At the r²SCAN level, ScCo4Zn (space group F-43m) shows a unit cell volume of 309.1 Å³ and a number of formula units Z of 4. At the SevenNet-l3i5 (machine-learned potential) level, SnPb3Cl8 (space group Cm) shows a unit cell volume (24 atoms) of 737.4 Å³ and a volume per atom of 30.73 Å³. According to HSE06, Ca3Ag2Zn (space group Cmmm) has a unit cell volume (Z = 2) of 312.3 Å³. According to PBEsol, TiCo4Ge3 (space group I4/mmm) has a unit cell volume of 190.5 Å³, a number of formula units Z of 2 and a volume per atom of 11.91 Å³. According to r²SCAN, ZrNiPdAl (space group P63mc) has a unit cell volume of 126.5 Å³ and a number of atoms in the cell of 8. At the PET-OMat-S (machine-learned potential) level, Si3C (space group Fmm2) shows a unit cell volume of 250.4 Å³ and a number of atoms in the cell of 16. According to HSE06, C3H9Br2IO (space group C2/c) has a unit cell volume of 2017 Å³, a number of atoms in the cell of 128 and a volume per atom of 15.76 Å³. At the r²SCAN level, LaNi2H4 (space group Cmmm) shows a unit cell volume of 149.0 Å³ and a number of formula units Z of 2. According to r²SCAN, Co3PdZr2Si4 (space group C222) has a unit cell volume of 277.6 Å³, a number of atoms in the cell of 20 and a volume per atom of 13.88 Å³. At the r²SCAN level, NaGdTaNbO7 (space group Imma) shows a unit cell volume (Z = 4) of 568.5 Å³. According to PET-OMat-S (machine-learned potential), Ta2Pd4Ag3 (space group C2/m) has a unit cell volume of 292.3 Å³, a number of atoms in the cell of 18 and a volume per atom of 16.24 Å³. According to PBE, ZrHf5N6 (space group C2/m) has a unit cell volume (Z = 2) of 281.7 Å³.